formula	space group	method	shear modulus [GPa]	Young's modulus [GPa]	Poisson's ratio	density [g/cm^3]	bulk modulus −V(∂P/∂V) [GPa]	A^U
ScZnGa5	P4/mmm, no. 123	DFT (r2SCAN)	20.5	56.1	0.37	6.19	72.2	0.97